DFT results

r²SCAN predicts that orthorhombic iron disilicide has a unit cell volume of 586.6 Å³, a number of atoms in the cell of 48 and a volume per atom of 12.22 Å³.
r²SCAN predicts that zinc telluride (No. 160) has a unit cell volume (hexagonal axes, 18 atoms) of 514.6 Å³ and a volume per atom of 28.59 Å³.
GGA-PBE gives GaIn$_5$As$_5$Sb (No. 156) a unit cell volume (12 atoms) of 360.4 Å³ and a volume per atom of 30.04 Å³.
vdW-DF-cx gives ZrLu$_2$S$_5$ (No. 62) a unit cell volume (Z = 4) of 612.2 Å³ and a volume per atom of 19.13 Å³.
GGA-PBEsol predicts that W7Mo (P-4m2) has a unit cell volume of 127.4 Å³ and a number of formula units Z of 1.
r²SCAN+D3(BJ) predicts that Sb4S3Se2Te (P3m1) has a unit cell volume of 268.0 Å³, a number of formula units Z of 1 and a volume per atom of 26.80 Å³.
r²SCAN gives Mg$_2$SCl$_2$ (No. 164) a unit cell volume of 104.8 Å³ and a number of formula units Z of 1.
GGA-PBEsol predicts that Hf2ZrVN4 (Pmmm) (remark: doubtful: the run may have ended in a false, metastable or unconverged electronic or spin state) has a unit cell volume of 86.57 Å³, a number of atoms in the cell of 8 and a volume per atom of 10.82 Å³.